Simulation summary

Within r2SCAN, MgZr3N [Pm-3m] is found to have a reflectivity (450 nm) of 50 %, a reflectivity (550 nm) of 49 %, a reflectivity (633 nm) of 49 % and a reflectivity (650 nm) of 51 %.

Within r2SCAN + SOC, Sr3TeSe2 [P-3m1] is found to have an intrinsic Seebeck coefficient at 900 K with DOS scattering of -437 μV/K.

melilite-type Pr$_{2}$Be$_{2}$GeO$_{7}$ was studied in r2SCAN, where its ΔE(VB1–VB2) equals 0.00 eV.

Within r2SCAN, Eu$_{2}$Pt$_{3}$Si$_{5}$ [Ibam] is found to have a mean Bader basin volume V$_{Bader}$ of Eu of 17.6 Å3, a mean Bader basin volume V$_{Bader}$ of Pt of 23.4 Å3 and a mean Bader basin volume V$_{Bader}$ of Si of 14.1 Å3.

orthorhombic distrontium silicide [Pnma] (gap: G0W0) was studied in r2SCAN with the gap of G₀W₀@r2SCAN, with independent particles, where its largest principal static electronic refractive index n(0) equals 3.46 and its effective single-oscillator energy equals 2.6 eV.

Hf2Ir3Pt3 [Pmmm] was studied in r2SCAN, where its average interband contribution to Im(ε) in the 800–2500 nm range equals 25.

Ti$_{2}$Rh [I4/mmm] was studied in r2SCAN, where its median phonon energy weighted by contribution to the resistivity at 77 K equals 19 meV.

Experimentally, NaNO2 (Imm2) has a bulk modulus of 21.9 GPa (single crystal, diamond-anvil single-crystal XRD). sodium nitrite [Imm2] was studied in B3LYP, where its bulk modulus B$_{0}$ equals 26 GPa.

Within r2SCAN, Sn$_\text{Ga}$ in CaMgGa$_{2}$ [P4/mmm] (1 in 16) is found to have a cell parameter a of 3.490 Å, a lattice parameter c of 7.016 Å, an avg. dopant–NN distance (13 neighbors) of 3.215 Å and a lattice volume change on a per-atom basis of 1.701 %.

Within Stillinger-Weber (force field), Cd$_{4}$Hg$_{2}$Se$_{2}$TeS$_{3}$ [C2] (at 4 GPa) is found to have a minimum optical phonon frequency ω$_{min}$ at the Γ point (imaginary modes negative) of 69.11 1/cm.

A neutral V vacancy in TiAlV2C4 [P-1] (32-atom cell) was studied in r2SCAN, where its average outward movement of the atoms coordinating the defect site equals 0.076 Å and its maximum atomic displacement in the host lattice equals 0.115 Å.

Co6Si2B [P-62m] was studied in r2SCAN, where its bulk modulus B$_{0}$ equals 230 GPa.

Sr$_{2}$BN$_{2}$I [P2$_{1}$/m] was studied in r2SCAN, where its bulk modulus B$_{0}$ equals 37 GPa.

Within r2SCAN, YAuZn$_{4}$ [Cmcm] is found to have an unscreened Drude ħω_p of 4.98 eV, a lowest principal unscreened plasma frequency of 4.10 eV, a lowest plasmon frequency of 13.02 eV, a plasmonic quality factor −ε$_{1}$/ε$_{2}$ at 633 nm of 0.93, a solar absorptance of an opaque sample of 29 % and a daylight transmittance of a 10 nm film of 29 %.

orthorhombic perovskite lanthanum chromite (at 600 K) was studied in r2SCAN+U, where its lattice thermal conductivity along the a axis within a single 100 nm grain equals 2.7 W m-1 K-1, its κ$_{L}$ along b in a single 100 nm grain equals 2.2 W m-1 K-1 and its intragrain lattice thermal conductivity along c for a grain size of 100 nm equals 2.7 W m-1 K-1.

MgMnF$_{4}$ [P2$_{1}$/c] was studied in r2SCAN+U, where its average Mg vibrational frequency ω$_{av}$ equals 340 1/cm, its average Mn vibrational frequency ω$_{av}$ equals 203 1/cm and its average F vibrational frequency ω$_{av}$ equals 287 1/cm.

Cs$_{8}$Ga$_{11}$Cl [R$\bar{3}$c] was studied in r2SCAN, where its VBM-referenced center of mass of the occupied Cl 3p partial DOS equals -4.30 eV.

Sr$_{2}$SnS$_{5}$ [P2$_{1}$2$_{1}$2] was studied in r2SCAN, where its hole effective mass along the b axis equals 2.8 m₀, its m*$_{h}$,∥c equals 3.9 m₀ and its hole mass along the a-axis equals 6.2 m₀.

potassium tetrathiovanadate [Pnma] was studied in r2SCAN and r2SCAN+rVV10, where its highest polar longitudinal optical phonon frequency equals 517 1/cm.

Within r2SCAN, a (10$\bar{1}$0)-oriented surface of Sc$_{2}$Ni$_{3}$Si [P6$_{3}$/mmc] (no spin) is found to have a surface energy σ of 1.99 J/m^2.

Within r2SCAN, Ca$_{10}$Sn$_{6}$F [I$\bar{4}$2m] is found to have a total DOS at the Fermi energy calculated with SOC of 0.60 per eV per atom.

β-HfB$_{2}$O$_{5}$ was studied in r2SCAN, harmonic, where its upper limit of the r2SCAN phonon spectrum equals 1317 1/cm, its ω$_{min}$ at cell-doubling q-points (r2SCAN, negative if imaginary) equals 76 1/cm, its r2SCAN ratio of the top to the bottom of the first phonon gap (1 if gapless) equals 1.01 and its volumetric heat capacity at 298 K in the harmonic approximation (r2SCAN) equals 2.662 MJ/(m³·K).

KMgUBr$_{6}$ [P$\bar{3}$1c] was studied in HSE06, where its computed minimum direct band gap equals 3.06 eV.

SrO$_{2}$(001) (I4/mmm) on a CaGa$_{2}$As$_{2}$(10$\bar{1}$4) (R$\bar{3}$m) substrate was studied in r2SCAN+rVV10, where its work of separation W$_{sep}$ equals 0.898 J/m^2, its shortest film–substrate distance equals 1.79 Å and its interface dipole equals -0.0864 eV.

Within HSE06, MgTiSb2O8 [#65] (temperature: 300, grain: 20) is found to have a lattice part of the thermal conductivity parallel to c at 300 K (Boltzmann transport theory, HSE06 hybrid DFT) of 28.16 W m-1 K-1.

F on O's site in SmOF [R-3m] (in the growth that favours it most) was studied in r2SCAN with HSE06 band edges, where its E$_{f}$(q = +1, E$_{F}$ = E$_{VBM}$) equals -4.51 eV.

Within r2SCAN, CrCo2Os [Cmcm] is found to have a magnetisation μ$_{0M}$ of 0.20 T and a Fermi-level spin polarization of 35 %.

W on Zr's site in ZrO2 [P42/nmc] was studied in DD-RSH-CAM, where its no-phonon line energy for hole trapping by the defect in charge state +1 equals 3.66 eV, its Franck–Condon relaxation energy on hole trapping by the +1 charge state equals 1.23 eV, its mean phonon energy E$_{ph}$ for capture of a hole by the +1 charge state equals 77 meV and its lower limit of the Huang-Rhys parameter for hole capture at q = +1 equals 16.0.

Within PET-OMat-S (machine-learned potential), CuAgHgSiTe4 [I-4] is found to have a formation energy from the elements of -0.12 eV/atom.

AuAg$_{3}$In$_{2}$ [Amm2] was studied in N12, where its cell volume per atom equals 18.7 Å³ per atom.

Within r2SCAN, YTa7O19 [P-6c2] is found to have a mean Bader basin volume V$_{Bader}$ of Y of 13.4 Å3, a mean Bader basin volume V$_{Bader}$ of Ta of 8.9 Å3 and a mean Bader basin volume V$_{Bader}$ of O of 13.2 Å3.

Within HSE06, Au$_{2}$ZnIn$_{3}$ [Pn$\bar{3}$m] is found to have a computed band gap E$_{g}$ of 0.00 eV.